At the PBEsol level, HfWN2 (P-6m2) shows a unit cell volume (Z = 1) of 43.10 Å³.
According to PBEsol, tetragonal Cs<sub>2</sub>MnF<sub>4</sub> (I4/mmm) has a unit cell volume (14 atoms) of 269.8 Å³.
At the PBE level, orthorhombic GdCu<sub>3</sub> (Cmcm) shows a unit cell volume of 267.5 Å³, a number of atoms in the cell of 16 and a volume per atom of 16.72 Å³.
According to MACE-MPA-0 (machine-learned potential), trigonal CrMnTe<sub>2</sub> (P-3m1) (remark: doubtful: it relaxed to a cell whose proportions differ from the given one's by over 8%) has a unit cell volume of 93.86 Å³ and a number of atoms in the cell of 4.
According to PET-OMAD-S+D3(BJ) (machine-learned potential), 2H-SnS<sub>2</sub> has a unit cell volume (Z = 1) of 63.00 Å³.
At the PBE level, tetragonal CoNi<sub>4</sub>Si<sub>10</sub> (I4/mmm) shows a unit cell volume of 397.7 Å³ and a number of formula units Z of 2.
According to r2SCAN, K2LaO6At (Fm-3m) has a unit cell volume (Z = 4) of 652.1 Å³.
At the HSE06 level, tetragonal AgFeS<sub>2</sub> (I-4) shows a unit cell volume of 341.8 Å³ and a number of atoms in the cell of 16.